compound  symmetry  system  functional  remark  atomic volume [Å³ per atom]
BaAuSi  P63/mmc  -  PET-OMat-S (machine-learned potential)  -  27.6
GeNb2Ni2Si  Pmc2_1  -  r2SCAN  -  13.8
intermetallic NdMn2  Ama2  -  r2SCAN  -  21.4
zirconium tin nitride (Zr6Sn3N2)  C2/m  -  PBEsol  -  18.8
TaNbC2  P4/mmm  -  r2SCAN  -  11.2
intermetallic Sc5Pt2  Ibam  -  r2SCAN  -  20.5
Ag3Rh  P63/mmc  -  r2SCAN  -  16.4
In3AsSe6  P-1  -  r2SCAN+rVV10  -  27.3
ordered Sn1.5Si1.5Pb  Amm2  at 3 GPa  mBEEF  -  28.5
Al7GaN4Sb4  R3m  -  PET-OMAD-S (machine-learned potential)  -  17.0
C9H12N2O3S  P-1  -  r2SCAN+rVV10  -  9.4
intermetallic Mg3CdIn2Bi2  Fmmm  -  PBEsol  -  24.7
CaF2LaO4P  Cc  -  r2SCAN  -  12.8
AlAsHNa  P6_3mc  -  WC  -  18.5
CaLaZn  Cm  -  SevenNet-0 (machine-learned potential)  doubtful: it relaxed to a cell whose proportions differ from the given one's by over 8%  30.5
C14K2Ni3Te4  P6/m  -  r2SCAN  -  17.5
copper technetium chloride (CuTcCl6)  C2/m  -  r2SCAN+rVV10  -  22.6
intermetallic Zn5Cu4  I4/mmm  at 8 GPa  HSEsol  -  12.0
F6HgSi  Fm-3m  -  r2SCAN  -  15.7
Al2As3Ga4Sb3  P3m1  -  PBEsol  -  25.8
intermetallic TaMnPd14  P4/mmm  -  r2SCAN  -  15.0
Al3Ga5SSe7  P3m1  -  rev-vdW-DF2  -  24.6
intermetallic Li4Pd3  I4/mmm  -  r2SCAN  -  13.4
titanium hafnium vanadium nitride (Ti2HfVN4)  R3m  -1.5% biaxial strain in the (0001) plane  r2SCAN  -  9.7